DFT results

crystal, symmetry, case, theory, remark, E_form [eV]
CaMg3Al8, P3m1, "neutral Al vacancy (site 3 of 4), 36-atom cell, from the pure elements", GGA-PBEsol, -, 0.82
Ag2SnAsSe4, "P1, No. 1", "V_Se^× (next to 3 Ag, 1 As and 2 Sn), 32-atom cell, from the pure elements", HSE06, doubtful: it includes the strain energy of another functional's geometry, 0.20
ordered NbW0.5Mo0.5, "P4/mmm, No. 123", "V_Mo^×, 32-atom cell, from the pure elements", r²SCAN, -, 3.14
6R-tantalum(IV) selenide, "R3m, No. 160", "V_Ta^×, site 3a at 0 0 0, Ta-rich", r2SCAN+rVV10, -, 3.04
PdAu3In3Sn3, P3m1, "neutral Sn vacancy (4-fold site), 30-atom cell, from the pure elements", HSE06, doubtful: it includes the strain energy of another functional's geometry, 1.08
CaCuAs, P-6m2, "neutral Ca vacancy, 24-atom cell, from the pure elements", GGA-PBEsol, -, 3.41
AgTaS3, "Cmcm, No. 63", "V_Ag^×, Ag-rich", r²SCAN, -, 0.61
Mo6SnSe8 Chevrel phase, -, "V_Se^× (3-fold site), 30-atom cell, from the pure elements", r²SCAN, -, 2.61
Ba3Fe2O6, I4/mmm, "neutral Fe vacancy, Fe-rich", r²SCAN, -, 3.79
PbSnSSe, "P2/m, No. 10", "V_Se^×, 32-atom cell, from the pure elements", LDA+SOC, doubtful: it includes the strain energy of another functional's geometry, 2.11
ThPt3, "Pm-3m, No. 221", "V_Pt^×, Pt-rich", r²SCAN, -, 1.45
ZrVO4F, "C2/m, No. 12", "Vac_F^×, 28-atom cell, from the pure elements", r²SCAN, -, 4.23
SrPdZnGa2, "I-4m2, No. 119", "Zn_Pd^×, 25-atom cell, from the pure elements", vdW-DF2, doubtful: it includes the strain energy of another functional's geometry, 0.66
Ga3As2Sb, P-4m2, "neutral Sb-on-As antisite (site 3 of 3), 24-atom cell, from the pure elements", WC, doubtful: it includes the strain energy of another functional's geometry, 0.58
vanadium disilicide (VSi2), "I4/mmm, No. 139", "H_i^×, 27-atom cell, V-rich", optB88-vdW, doubtful: it includes the strain energy of another functional's geometry, 0.51
TiVAl2, "I4/mmm, No. 139", "Vac_Al^×, 36-atom cell, from the pure elements", r²SCAN, doubtful, 3.11
V5Sn, "Cmmm, No. 65", "Vac_V^×, site 2a at 0 0 0, V-rich", r²SCAN, -, 1.06
PdGaF6, "P-1, No. 2", "V_F^× (site 3 of 3), 32-atom cell, from the pure elements", SevenNet-0 (machine-learned potential), -, 1.98
Zn4Se3S, R3m, "neutral Zn vacancy, site 3a at 0 0 0.25, Zn-rich", r²SCAN, -, 3.63
dilithium metasilicate (Li2SiO3), "Cmc21, No. 36", "Li_Si^×, 36-atom cell, from the pure elements", MS2, doubtful: it includes the strain energy of another functional's geometry, 9.45
HoIrIn, P-62m, "neutral Ho vacancy, Ho-rich", r²SCAN, -, 3.86
BaGeTeO6, "P-6c2, No. 188", "V_O^×, O-rich", r²SCAN, -, 2.95
BaPt2P, "I41/amd, No. 141", "V_Ba^×, 32-atom cell, from the pure elements", GGA-PBEsol, -, 4.37
Ru2IrCuAl4, "P4/mmm, No. 123", "Ir_Ru^× (site 1 of 2), 32-atom cell, from the pure elements", r2SCAN+rVV10, -, -0.78
CoAgCu, "C2/m, No. 12", "Cu_Co^×, 36-atom cell, from the pure elements", GGA-PBEsol, -, -0.24
Ca2MnBr6, -, "V_Br^× (next to 3 Ca) in a sheet, 27-atom cell, from the pure elements", GGA-PBEsol, -, 3.98
PdAl4Si, "I41/amd, No. 141", "V_Si^×, 48-atom cell, from the pure elements", HSE06, doubtful: it includes the strain energy of another functional's geometry, 1.00
ordered Cd0.5Zn0.5Se, "I-42d, No. 122", "Zn_Cd^×, 32-atom cell, from the pure elements", LDA, -, -0.19
Zn7Al, "C2/m, No. 12", "V_Zn^× (next to 4 Al and 8 Zn), 32-atom cell, Al-rich", PET-OMat-S (machine-learned potential), -, 0.37
Ga7PAs2Sb4, "Imm2, No. 44", "V_Ga^× (site 6 of 7), 28-atom cell, from the pure elements", vdW-DF-C09, doubtful: it includes the strain energy of another functional's geometry, 2.94
ordered Si0.5Ge0.5, "R3m, No. 160", "Si_Ge^× (site 4 of 8), 48-atom cell, Si-rich", HSE06, doubtful: it includes the strain energy of another functional's geometry, 0.01
Ca2MgCu2, "P-3m1, No. 164", "V_Ca^×, 30-atom cell, from the pure elements", PET-MAD-S 1.6 (machine-learned potential), -, 1.88